First-principles data

We ran PBE on PbSi$_7$C$_8$ (space group P3m1) and found that its cell volume (Z = 1) is 182.1 Å³ and its volume per atom is 11.38 Å³.
We ran PBE on B2 CuPd and found that its cell volume (2 atoms) is 27.41 Å³ and its volume per atom is 13.70 Å³.
When sodium niobate (space group R3m) is calculated with PBE, the cell volume (hexagonal axes) is 191.0 Å³ and the number of atoms in the cell is 15.
When calcium triphosphide (space group C2/m) is calculated with r2SCAN, the cell volume (Z = 8) is 653.1 Å³ and the volume per atom is 20.41 Å³.
When C$_5$FeO$_5$ (space group C2/c) is calculated with r²SCAN+D3(BJ), the cell volume is 661.8 Å³, the number of formula units Z is 4 and the volume per atom is 15.04 Å³.
When GeSb$_2$Se$_3$S (space group R3m) is calculated with r²SCAN+rVV10, the cell volume (hexagonal axes, Z = 3) is 524.4 Å³.
We ran r²SCAN+rVV10 on Nb2OTe2 (space group I4/mmm) and found that its cell volume is 234.7 Å³ and its number of atoms in the cell is 10.
When MgIr$_2$Se$_4$ (space group Fd-3m) is calculated with r2SCAN, the cell volume (56 atoms) is 1210 Å³.
When KLiCu2Cl4 (space group I222) is calculated with HSE06, the cell volume is 403.2 Å³ and the number of atoms in the cell is 16.
We ran Stillinger-Weber (force field) on Hg$_2$SeTe (space group R3m) and found that its cell volume (hexagonal axes) is 370.0 Å³ and its number of formula units Z is 3.
We ran PBE+D3(BJ) on Nb$_2$S$_2$SeTe (space group P3m1) and found that its cell volume is 124.5 Å³ and its number of formula units Z is 1.
When LaScPt$_2$Ge$_2$ (space group P-3m1) is calculated with PBEsol, the cell volume (Z = 1) is 116.2 Å³.
We ran r2SCAN on CrGe$_3$ (space group Pmma) and found that its cell volume (40 atoms) is 817.6 Å³ and its volume per atom is 20.44 Å³.
When ZrRhAs (space group P4/nmm) is calculated with HSE06, the cell volume (Z = 2) is 118.2 Å³.
We ran r²SCAN+rVV10 on I-Cu2WS4 (space group I-42m) and found that its cell volume (Z = 2) is 294.4 Å³ and its volume per atom is 21.03 Å³.
When AlScSe3 (space group No. 6) is calculated with rev-vdW-DF2, the cell volume (10 atoms) is 255.2 Å³ and the volume per atom is 25.52 Å³.
We ran r2SCAN on HgH2P4O12 (space group P21/c) and found that its cell volume is 483.0 Å³ and its number of atoms in the cell is 38.
We ran HSE12 on Sc$_2$Al$_2$AsS$_3$ (space group Imm2) and found that its cell volume (16 atoms) is 294.6 Å³ and its volume per atom is 18.42 Å³.
We ran HSE06 on TiNb3C2P2 (space group P3m1) and found that its cell volume (8 atoms) is 104.9 Å³.
We ran r2SCAN on Rb2MnPdF6 (space group Fm-3m) and found that its cell volume is 615.2 Å³, its number of atoms in the cell is 40 and its volume per atom is 15.38 Å³.
We ran r2SCAN on YCu$_3$Ga$_2$ (space group P6/mmm) and found that its cell volume (Z = 1) is 93.84 Å³.
When Cu$_2$InGa (space group P4/mmm) is calculated with HSE12s, the cell volume is 63.96 Å³ and the number of formula units Z is 1.
When AuSn$_2$Sb$_2$ (space group C222) is calculated with PBEsol, the cell volume (20 atoms) is 508.4 Å³.
When tetragonal lead titanate is calculated with SCAN+rVV10, the cell volume is 63.14 Å³ and the number of atoms in the cell is 5.
When α-quartz GeO2 (space group P3221) is calculated with PET-MAD-S 1.6 (machine-learned potential), the cell volume is 123.2 Å³ and the number of formula units Z is 3.
When Ni3B (space group Pnma) is calculated with PBEsol, the cell volume (Z = 4) is 145.8 Å³.
When Ba$_4$CuO$_5$ (space group P2$_1$/m) is calculated with r2SCAN, the cell volume is 424.4 Å³ and the number of atoms in the cell is 20.
We ran r²SCAN+rVV10 on In$_2$HfS$_5$ (space group P-3m1) and found that its cell volume (16 atoms) is 376.6 Å³ and its volume per atom is 23.54 Å³.
When BaPbHf$_2$O$_6$ (space group Fm-3m) is calculated with SevenNet-l3i5 (machine-learned potential), the cell volume (Z = 4) is 584.5 Å³.
We ran PBEsol on CeAgCd2 (space group Fm-3m) and found that its cell volume (16 atoms) is 353.8 Å³ and its volume per atom is 22.11 Å³.
When CaLa2SiO6 (space group R-3) is calculated with PBEsol, the cell volume (hexagonal axes, 30 atoms) is 366.2 Å³.
When Mg$_2$CdHg$_4$Te$_7$ (space group R3m) is calculated with r2SCAN, the cell volume (hexagonal axes, Z = 3) is 1469 Å³ and the volume per atom is 34.97 Å³.